DFT results

formula; space group; case; method; remark; result
orthorhombic sodium yttrium orthosilicate; Pnma, orthorhombic; 600 K; r2SCAN; -; "a-axis lattice thermal conductivity 2.5 W/m·K; lattice contribution to the b-axis thermal conductivity 3.3 W/m·K; c-axis phonon thermal conductivity k_ph 2.8 W/m·K"
ThPo2Br2; C2/m; at 300 K; r2SCAN+rVV10; -; "lattice thermal conductivity 0.98 W/m·K; isotopically pure lattice thermal conductivity 0.98 W/m·K; polycrystalline lattice thermal conductivity (100 nm grain size) 0.73 W/m·K; phonon thermal diffusivity 0.86 mm²/s; C_V 1.14 MJ/(m³ K); heat-capacity-weighted anharmonic linewidth-to-frequency ratio in percent 2.5"
SrPtO3; Cmcm; at 600 K; r2SCAN; -; "a-axis lattice thermal conductivity 22 W/m·K; lattice contribution to the b-axis thermal conductivity 6.1 W/m·K; c-axis phonon thermal conductivity k_ph 10 W/m·K"
orthorhombic GaZnON; Pmc21, orthorhombic; 600 K; r2SCAN; -; "lattice thermal conductivity 16 W/m·K; isotopically pure lattice thermal conductivity 17 W/m·K; polycrystalline lattice thermal conductivity (100 nm grain size) 8.7 W/m·K; phonon thermal diffusivity 5.0 mm²/s; C_V 3.28 MJ/(m³ K); heat-capacity-weighted anharmonic linewidth-to-frequency ratio in percent 2.4"
orthorhombic InSiP3; Pnma, orthorhombic; 600 K; r2SCAN; -; "lattice thermal conductivity 1.8 W/m·K; isotopically pure lattice thermal conductivity 1.8 W/m·K; polycrystalline lattice thermal conductivity (100 nm grain size) 1.4 W/m·K; phonon thermal diffusivity 0.95 mm²/s; C_V 1.93 MJ/(m³ K); heat-capacity-weighted anharmonic linewidth-to-frequency ratio in percent 3.3"
orthorhombic Ta2MgS4; Imm2, orthorhombic; 300 K; r2SCAN; -; "lattice thermal conductivity 15 W/m·K; isotopically pure lattice thermal conductivity 15 W/m·K; polycrystalline lattice thermal conductivity (100 nm grain size) 8.4 W/m·K; phonon thermal diffusivity 7.8 mm²/s; C_V 1.98 MJ/(m³ K); heat-capacity-weighted anharmonic linewidth-to-frequency ratio in percent 1.2"
ilmenite-type cadmium metagermanate; -; 600 K; r2SCAN; -; "a-axis lattice thermal conductivity 4.7 W/m·K; lattice contribution to the b-axis thermal conductivity 4.7 W/m·K; c-axis phonon thermal conductivity k_ph 3.5 W/m·K"
Co2FeSi; Fm-3m; at 600 K; r2SCAN; "metallic, and in good metals electrons carry most of the heat; by PBEsol, their part is 100 W/(m K) at 300 K; the lattice part leaves out scattering by electrons, so may be too high"; "lattice thermal conductivity 14 W/m·K; isotopically pure lattice thermal conductivity 14 W/m·K; polycrystalline lattice thermal conductivity (100 nm grain size) 11 W/m·K; phonon thermal diffusivity 3.8 mm²/s; C_V 3.65 MJ/(m³ K); heat-capacity-weighted anharmonic linewidth-to-frequency ratio in percent 0.95"
orthorhombic Y2CaSe4; Imma, orthorhombic; 600 K; r2SCAN+rVV10; -; "lattice thermal conductivity 2.3 W/m·K; isotopically pure lattice thermal conductivity 2.3 W/m·K; polycrystalline lattice thermal conductivity (100 nm grain size) 1.7 W/m·K; phonon thermal diffusivity 1.6 mm²/s; C_V 1.47 MJ/(m³ K); heat-capacity-weighted anharmonic linewidth-to-frequency ratio in percent 2.3"
ZnCrO4; Cmcm; at 300 K; r2SCAN; -; "a-axis lattice thermal conductivity 6.0 W/m·K; lattice contribution to the b-axis thermal conductivity 3.9 W/m·K; c-axis phonon thermal conductivity k_ph 3.7 W/m·K"
tetragonal NbBO4; I41/amd, tetragonal; 600 K; r2SCAN; -; "a-axis lattice thermal conductivity 15 W/m·K; lattice contribution to the b-axis thermal conductivity 15 W/m·K; c-axis phonon thermal conductivity k_ph 19 W/m·K"
orthorhombic GaMgON; Pca21, orthorhombic; 300 K; r2SCAN; -; "a-axis lattice thermal conductivity 55 W/m·K; lattice contribution to the b-axis thermal conductivity 41 W/m·K; c-axis phonon thermal conductivity k_ph 65 W/m·K"